Simulation summary

Formula	Symmetry	Theory	Remark	Result
PrLuSe3	Pnma	r2SCAN+rVV10	-	unit cell volume (20 atoms) 533.4 Å³
Ga4TeSeS2	P3m1	PBE+D3	-	unit cell volume 198.4 Å³; number of atoms in the cell 8; volume per atom 24.81 Å³
InAl2Sb3	P-4m2	r2SCAN+rVV10	-	unit cell volume 370.9 Å³; number of formula units Z 2
LiLa4AlSi4	P4/m	r2SCAN+rVV10	-	cell volume V (10 atoms) 243.3 Å³
Rb4MnTeCl4	Cm	r2SCAN+rVV10	-	unit-cell volume (40 atoms) 1344 Å³
TlInS2-III	-	LDA	-	volume of the unit cell (8 atoms) 183.5 Å³
Ba(OH)F	Pmn21	r²SCAN	-	unit-cell volume 139.8 Å³; number of formula units Z 2
LiBaH3	Pm-3m	PBEsol	-	unit cell volume (Z = 1) 61.58 Å³
Hf3MnO	Pm-3m	revTPSS	-	volume of the conventional unit cell 81.87 Å³; number of atoms in the cell 5
NbMo3	P4/mmm	PBEsol	-	volume of the unit cell (Z = 1) 63.17 Å³; volume per atom 15.79 Å³
wurtzite CdS	-	PBE+D3(BJ)	-	conventional cell volume 102.4 Å³; number of atoms in the cell 4
Mn2FeAl	Fm-3m	TM	not the ground state	volume of the conventional unit cell (Z = 4) 194.3 Å³
Ti4Cr3C2N5	R3m	SevenNet-0 (machine-learned potential)	-	volume of the unit cell (hexagonal axes, Z = 3) 391.8 Å³
Mo3Ru3P2	Pm	PBEsol	-	volume of the conventional unit cell 112.3 Å³; number of atoms in the cell 8
argyrodite-type Ag8SiS6	Pna21	r2SCAN-L	it relaxed far from the starting structure	unit-cell volume 1205 Å³; number of atoms in the cell 60
SrGe2O5	P-1	r²SCAN	-	conventional cell volume 191.5 Å³; number of atoms in the cell 16
MnCo2Sn	P4/mmm	MACE-MPA-0 (machine-learned potential)	-	unit cell volume 53.99 Å³; number of formula units Z 1
Sr2FeH6	Fm-3m	r2SCAN+rVV10	-	unit cell volume 400.0 Å³; number of atoms in the cell 36
CuAuAl2S4	I-4	r²SCAN	-	volume of the conventional unit cell 312.8 Å³; number of atoms in the cell 16
α-Mg2C3	-	BEEF-vdW	-	volume of the conventional unit cell (10 atoms) 127.7 Å³; volume per atom 12.77 Å³
Ga2SnSe3	P63mc	r2SCAN+rVV10	-	unit cell volume 323.6 Å³; number of formula units Z 2
SnSiGe2	P-4m2	MACE-MPA-0 (machine-learned potential)	-	conventional cell volume 99.98 Å³; number of atoms in the cell 4
GaAlN2	P3m1	PET-OMAD-S (machine-learned potential)	-	unit-cell volume 87.43 Å³; number of atoms in the cell 8
SrPdP	P63/mmc	PET-MAD-S 1.6 (machine-learned potential)	-	volume of the unit cell (6 atoms) 131.7 Å³